Simulation summary

LDA run on B1 InSe finished: density of electronic states g(E) within roughly 0.4 eV on either side of the Fermi level = 0.435 states/eV per atom
r²SCAN run on Mg3Ni2IrIn3 in P-62m finished: L* value = 76, a* (CIELAB colour) = 1, CIELAB yellow-blue coordinate b* = 0.00, C* (CIELAB color) = 1
r2SCAN+rVV10 run on Ir2PtAl3 in Cmmm (remark: doubtful: the average over energy may be far from the value at the Fermi level itself, and can even change the other way) finished: density of electronic states g(E) within roughly 0.2 eV on either side of the Fermi level = 0.181 states/eV per atom
r2SCAN+rVV10 run on TaTe4 in P4/mcc (remark: has imaginary modes) finished: frequency of the most unstable phonon mode = -64 cm-1, largest phonon frequency in the Brillouin zone = 183 cm-1
r²SCAN run on Pd16B3 in C2/c finished: heat of formation = -0.22 eV/atom
r2SCAN+U run on SrCoF5 in C2/c finished: T_ord (mean field) = 138 K, paramagnetic Curie–Weiss temperature = -143 K, bandwidth of the spin-wave dispersion = 18 meV, maximum magnon propagation speed = 11 km/s
r2SCAN with HSE06 band edges run on Ru2HfSi in Fm-3m, nitrogen-for-silicon substitution (N_Si), optimal growth conditions for forming the defect (remark: further charges may be stable) finished: midgap formation energy = 4.50 eV
PET-OMat-S (machine-learned potential) run on LaYSb2B2N2 in P4mm (remark: without LO-TO splitting) finished: highest Γ-point phonon frequency = 1512 cm-1
DD-RSH-CAM run on InGa2Sb3 in Cc, Mg on In's site finished: (-/0) level relative to the valence band maximum = 0.01 eV, (-/0) level's depth below the conduction band minimum = 0.72 eV
r2SCAN+rVV10 run on Cs4Ge(P2S6)2 in C2/c finished: main component V_zz of the EFG tensor at Ge = -3.49 ×10²¹ V/m², asymmetry parameter of the electric field gradient at Ge = 0.67, Ge NQCC (absolute value) = 16.5 MHz, highest nuclear quadrupole resonance frequency of germanium = 2.65 MHz
r²SCAN run on Mn3Al2B2 in Cmmm finished: G = 98.2 GPa, E = 231 GPa, Poisson's ratio ν = 0.18, density ρ = 5.22 g/cm³, K = 114 GPa, universal elastic anisotropy (A_U) = 1.3
r²SCAN run on Ag2CdGaF8 in P2/m finished: Ga NQCC (absolute value) = 9.49 MHz, highest nuclear quadrupole resonance frequency of gallium = 4.85 MHz
r²SCAN run on L10 MnPd in P4/mmm finished: elastic compliance sum S11 + S12 at 0 K = 6.61 1/TPa, elastic compliance S13 at 0 K = -3.70 1/TPa, elastic compliance S33 at 0 K = 8.85 1/TPa
r²SCAN run on ZnInON in Pmc21, temperature: 300 K finished: lattice thermal conductivity = 16 W/(m K), isotopically pure lattice thermal conductivity = 17 W/(m K), lattice thermal conductivity including grain-boundary scattering (100 nm grains) = 8.0 W/(m K), thermal diffusivity α (lattice only) = 6.9 mm²/s, isochoric volumetric heat capacity = 2.40 MJ/(m³ K), specific-heat-weighted anharmonic phonon linewidth in percent of frequency = 1.8
r²SCAN run on La2TaIr3Si4 in P-4m2 finished: theoretical electronic band gap E_g with SOC included = 0.00 eV
PET-OMAD-S+D3(BJ) (machine-learned potential) run on Mg3BAsO3 in P63/mmc finished: lowest zone-centre optic mode frequency (negative when imaginary) = -251.4 cm-1
r²SCAN run on Sc2Hf2O7 in C2/m finished: number of electrons in occupied 3d states per Sc atom = 1.1, occupied Sc 3d band centre relative to the VBM = -2.15 eV, number of electrons in occupied 5d states per Hf atom = 1.8, occupied Hf 5d band centre relative to the VBM = -2.49 eV, number of electrons in occupied 2p states per O atom = 4.9, occupied O 2p band centre relative to the VBM = -1.70 eV
r²SCAN run on BiY2FeO6 in R3 (remark: not the ground state) finished: cell volume per atom = 13.9 Å^3/atom
r2SCAN+rVV10 with HSE06 band edges run on wurtzite CdSe in P63mc, lithium-for-cadmium substitution (Li_Cd), optimal growth conditions for forming the defect finished: formation energy at the VBM for charge state +1 = 1.24 eV, formation energy at the VBM for charge state 0 = 1.07 eV, formation energy at the VBM for charge state -1 = 1.17 eV
r²SCAN run on FeRhGe in P4/nmm finished: (ρλ)_max (worst transport axis) = 96.2 ×10⁻¹⁶ Ω m²
r2SCAN+rVV10 with HSE06 band edges run on Ge3TeSe2 in P3m1, arsenic-for-germanium substitution (As_Ge), Wyckoff 1b, x = 1/3, y = 2/3, z = 0.32, at the chemical potential limit most favourable to the defect (remark: further charges may be stable) finished: formation energy at the VBM for charge state +1 = 0.23 eV, formation energy at the VBM for charge state -1 = 1.52 eV
r2SCAN+U run on La2NiTiO6 in R-3 finished: heat of formation = -3.24 eV/atom
r²SCAN run on CaRu2GaP in I4mm finished: Ca-3d N(E_F) per eV per Ca atom = 0.21, Ru-4d N(E_F) per eV per Ru atom = 0.48, Ga-4s N(E_F) per eV per Ga atom = 0.050, Ga-4p N(E_F) per eV per Ga atom = 0.20, P-3p N(E_F) per eV per P atom = 0.16
MACE-MPA-0 (machine-learned potential) run on V5MnOs4 in P4/mmm finished: G_Hill = 101.7 GPa, isotropic Young's modulus in the Voigt–Reuss–Hill (VRH) scheme = 270.1 GPa, elastic stiffness coefficient c11 = 404.9 GPa, elastic stiffness coefficient c12 = 192.9 GPa, elastic stiffness coefficient c13 = 215.9 GPa, elastic stiffness coefficient c33 = 312.8 GPa